r2SCAN+rVV10 predicts that GePdS2Se in No. 12 has a 1D u_rms(Pd) at 298 K of 0.107 angstrom, a 1D u_rms(Ge) at 298 K of 0.111 angstrom, a 1D u_rms(Se) at 298 K of 0.111 angstrom and a 1D u_rms(S) at 298 K of 0.118 angstrom. r2SCAN gives CdSSeZn in No. 160 a 1D u_rms(Cd) at 298 K of 0.138 angstrom, a 1D u_rms(Zn) at 298 K of 0.121 angstrom, a 1D u_rms(Se) at 298 K of 0.121 angstrom and a 1D u_rms(S) at 298 K of 0.104 angstrom. r2SCAN gives YSi2 in C2/m a 1D u_rms(Y) at 298 K of 0.072 angstrom and a 1D u_rms(Si) at 298 K of 0.080 angstrom. r2SCAN gives HgMgS4Zn2 in No. 121 a 1D u_rms(Mg) at 298 K of 0.109 angstrom, a 1D u_rms(Hg) at 298 K of 0.139 angstrom, a 1D u_rms(Zn) at 298 K of 0.112 angstrom and a 1D u_rms(S) at 298 K of 0.101 angstrom. r2SCAN gives CdO6Sb2 in No. 162 a 1D u_rms(Cd) at 298 K of 0.082 angstrom, a 1D u_rms(Sb) at 298 K of 0.064 angstrom and a 1D u_rms(O) at 298 K of 0.081 angstrom. r2SCAN+rVV10 gives Tl6SBr4 in P4/mnc a 1D u_rms(Tl) at 298 K of 0.172 angstrom, a 1D u_rms(S) at 298 K of 0.133 angstrom and a 1D u_rms(Br) at 298 K of 0.172 angstrom. r2SCAN gives CuLa2O12Se4 in No. 14 a 1D u_rms(La) at 298 K of 0.091 angstrom, a 1D u_rms(Cu) at 298 K of 0.131 angstrom, a 1D u_rms(Se) at 298 K of 0.110 angstrom and a 1D u_rms(O) at 298 K of 0.141 angstrom. r2SCAN+U predicts that K2N6NiO12Pb in No. 202 has a 1D u_rms(K) at 298 K of 0.194 angstrom, a 1D u_rms(Pb) at 298 K of 0.103 angstrom, a 1D u_rms(Ni) at 298 K of 0.094 angstrom, a 1D u_rms(N) at 298 K of 0.117 angstrom and a 1D u_rms(O) at 298 K of 0.154 angstrom.